At the r2SCAN+rVV10 level, Hf-Zr-La-O glass (cation ratio Hf:Zr:La = 52:39:9) (remark: a learned potential made the glass; this method failed its lab check; its conductivities tend to be low) shows a Allen-Feldman thermal conductivity at 300 K of 0.854 W/(m K) and a thermal diffusivity at 300 K of 0.343 mm²/s.